Computed values

CsRb2PdCl5 (#127)
functional: r2SCAN+rVV10
effective mass of electrons: 7.30 m₀

Ni2PdO4 (Cmmm)
functional: r2SCAN+U
effective mass of electrons: 0.83 m₀

ordered Cd0.25Zn0.75S0.5Se0.5 (#25)
functional: DFT-r2SCAN
effective mass of electrons: 0.15 m₀

Tl3ClBr2 (P-3m1)
functional: DFT-r2SCAN
remark: doubtful
effective mass of electrons: 0.33 m₀

BaMgAsCl (#129)
functional: DFT-r2SCAN
effective mass of electrons: 0.35 m₀

CsRbTlCl3 (#11)
functional: r2SCAN+rVV10
effective mass of electrons: 1.70 m₀

Rb5AsSe4Cl2 (#38)
functional: r2SCAN+rVV10
effective mass of electrons: 1.50 m₀

Cs2TlRhF6 (#225)
functional: DFT-r2SCAN
effective mass of electrons: 1.30 m₀